Formula  Symmetry  System  Theory  Remark  Result
MnCrSe4  P2/m  -  r2SCAN+rVV10  -  volume 21 Å³/atom
InAl3P2Sb2  Cm  (001) biaxial strain, ε = +2%  HSE06 hybrid DFT  -  lowest optical phonon at the zone centre (negative if imaginary) 59.56 cm⁻¹
Ta2Nb10RhAu3  Pmmm  -  r2SCAN meta-GGA  -  formation energy -0.2 eV/atom
Co2PdPtGe2  P4mm  -  r2SCAN meta-GGA  -  nearest neighbours (Co–Ge) 2.39 Å; nearest neighbours (Pd–Ge) 2.44 Å; nearest neighbours (Pt–Ge) 2.47 Å
MgNbRuIr  F-43m  -  r2SCAN meta-GGA  -  states at the Fermi level 0.026 per eV per atom
Rb2Ni3S4  P63/mmc  -  r2SCAN meta-GGA  -  energy above hull 0.0 meV/atom; cohesive energy 3.91 eV/atom; density 3.77 g/cm³
AgAl3As2Te2  P-4m2  -  r2SCAN + SOC  The undoped crystal's own electrons and holes change the coefficient by 10 μV/K or more up to 10¹⁸ per cm³ at 900 K, and the second set's often at heavier doping and lower temperature too. Those values hang on the gap, and on giving electrons and holes the same relaxation time. r2SCAN usually makes a gap too narrow. HSE06 gives these bands a gap of 1.46 eV  undoped Seebeck coefficient (600 K) -216 μV/K; undoped Seebeck coefficient (900 K) -152 μV/K
LaPt4Al6  P-6m2  -  r2SCAN meta-GGA  -  colour CIELAB (L*) 78; colour CIELAB (a*) 1; colour CIELAB (b*) 7; colour CIELAB (C*) 7
FrRb4F5  C2/m  -  r2SCAN meta-GGA  -  mean Bader charge (Fr) 0.90 e; mean Bader charge (Rb) 0.88 e; mean Bader charge (F) -0.89 e
La5Mo2O12  P1  -  r2SCAN+U  -  mean on site force constant (La) 194 N/m; mean on site force constant (Mo) 429 N/m; mean on site force constant (O) 157 N/m
Ni3InSnSe2  R-3m  -  r2SCAN meta-GGA  -  colour CIELAB (L*) 74; colour CIELAB (a*) 2; colour CIELAB (b*) 0.00; colour CIELAB (C*) 2
Ca2RhGa3  P63/mmc  -  r2SCAN meta-GGA  -  colour CIELAB (L*) 79; colour CIELAB (a*) 0.00; colour CIELAB (b*) 0.00; colour CIELAB (C*) 0.00
Zr4ZnGeC2  P-6m2  -  r2SCAN meta-GGA  -  nearest neighbours (Zr–C) 2.30 Å; nearest neighbours (Zr–Ge) 2.90 Å; nearest neighbours (Zr–Zn) 2.99 Å
YNb(PO4)2(SO4)  Cc  -  r2SCAN shifted to the HSE06 gap  -  refractive index at 589 nm (along b) 1.71; refractive index at 589 nm (at 3° from c) 1.72; refractive index at 589 nm (nearly perpendicular to the bc plane) 1.76
Cs3AlO3  P21/c  temp. 300 K  r2SCAN meta-GGA  -  median free path (heat carriers) 4.0 nm; median speed (heat carriers) 1.3 km/s; median lifetime (heat carriers) 3.6 ps
KCaCrCl6  P-31c  -  r2SCAN+U+rVV10  -  other spins edge below the valence band top 0.27 eV; other spins edge above the conduction band bottom 1.31 eV
nickel tantalate (NiTa2O6)  P42/mnm  Na atom occupying a Ta lattice site (Na_Ta), on 1 of 8 sublattice sites  HSE06 hybrid DFT  -  calculated widest gap near the Fermi level 1.290 eV; calculated gap between filled and empty levels 1.290 eV; net spin moment of the cell 4 μB; largest spin moment on one atom 1.030 μB
Cs2RbTlBi2  Ibam  -  r2SCAN+rVV10  -  electron mass (along c) 0.11 m_e; electron mass (along a) 0.11 m_e; electron mass (along b) 0.17 m_e
LaRu2Al2B  P4/mmm  -  r2SCAN meta-GGA  -  bulk modulus 139 GPa
HgZnS2  Pmn21  interstitial S  r2SCAN with HSE06 band edges  -  zero phonon line (electron capture at charge +1) 1.03 eV; relaxation energy (electron capture at charge +1) 0.39 eV; mean phonon energy (electron capture at charge +1) 33 meV; classical barrier to nonradiative capture (electron capture at charge +1) 0.26 eV; emission peak if radiative (electron capture at charge +1) 0.64 eV; emission width at 300 K (electron capture at charge +1) 0.36 eV
BaSi2P2  P42mc  electrons  r2SCAN + SOC  The undoped crystal's own electrons and holes change the coefficient by 10 μV/K or more up to 10¹⁸ per cm³ at 900 K, and the second set's often at heavier doping and lower temperature too. Those values hang on the gap, and on giving electrons and holes the same relaxation time. r2SCAN usually makes a gap too narrow. HSE06 gives these bands a gap of 1.33 eV  Seebeck coefficient at 300 K (doping 1e+18 per cm³) -550 μV/K; Seebeck coefficient at 300 K (doping 1e+19 per cm³) -354 μV/K; Seebeck coefficient at 300 K (doping 1e+20 per cm³) -175 μV/K; Seebeck coefficient at 300 K (doping 1e+21 per cm³) -46 μV/K
hafnium triselenide (HfSe3)  P21/m  F atom occupying a Se lattice site (F_Se), at (0.74, 0.25, 0.45) on a 2e lattice site  DD-RSH-CAM  -  transition level above valence band (+1/0) 0.98 eV; transition level below conduction band (+1/0) 0.04 eV
NbFeNiGa  F-43m  neutral Nb-on-Fe antisite defect (Nb_Fe), 32-atom supercell, referenced to the pure elements  DFT (PBEsol)  doubtful  formation energy 1.6 eV
CaPbMgCl6  P-31c  -  r2SCAN + SOC  -  valence spin splitting 0.00 meV; valence spin splitting coefficient α 0.00 eV Å; conduction spin splitting 0.00 meV; conduction spin splitting coefficient α 0.00 eV Å
Ba3Ga2Al3 (10-11) surface  P63/mmc  top layer Ba, then Ga  r2SCAN meta-GGA  -  work function 2.5 eV
Sc4Pd3  R-3m  -  DFT (PBEsol)  -  volume 19 Å³/atom
Au6Ag5Sn (010) surface  C2/m  thickness t = 13.1 Å  HSE12s  -  work function 4.4 eV
Ti2PdIn  P4/mmm  -  r2SCAN meta-GGA  -  interband ε2 (0.5 eV) 45; interband ε2 (0.75 eV) 32; interband ε2 (1 eV) 37; interband ε2 (1.25 eV) 29; interband ε2 (1.5 eV) 22; interband ε2 (2 eV) 20
Ca6PtAu  Amm2  -  r2SCAN meta-GGA  -  states at the Fermi level per eV per atom of its element (Ca 3d) 0.52; states at the Fermi level per eV per atom of its element (Pt 5d) 0.081; states at the Fermi level per eV per atom of its element (Au 5d) 0.036
Si15Se85 glass (at.%)  -  -  r2SCAN+rVV10  a learned potential made the glass  electronic dielectric constant 5.86; static dielectric constant 7.10
NaBrO2·3H2O  P-1  -  r2SCAN+rVV10  -  electron density of states mass 3.9 m_e; effective density of conduction states at 300 K 1.9e+20 per cm³; distance to the next conduction band 0.09 eV; hole mass 5.5 m_e; hole density of states mass 5.2 m_e; effective density of valence states at 300 K 3e+20 per cm³
La3MgCo  C2/m  -  r2SCAN meta-GGA  -  states at the Fermi level per eV per atom of its element (La 5d) 1.11; states at the Fermi level per eV per atom of its element (La 4f) 0.11; states at the Fermi level per eV per atom of its element (Co 3d) 0.40